Calculated properties

HSE06 predicts that a Li–Ca defect pair (Li_Ga–Ca_Ga) in wurtzite GaN in P6₃mc (remark: the host may rearrange around Ca_Ga–Li_Ga(+1)) has a binding energy (positive if they attract) (Fermi level at the valence band's top) of 1.68 eV.
HSEsol gives Co₂Ag₃Al₃ in P4/mmm a density of states within about 0.2 eV of the Fermi level of 0.239 states/eV per atom, a spin polarisation near the Fermi level of -9.35 % and a largest spin moment on one atom of 1.553 μB.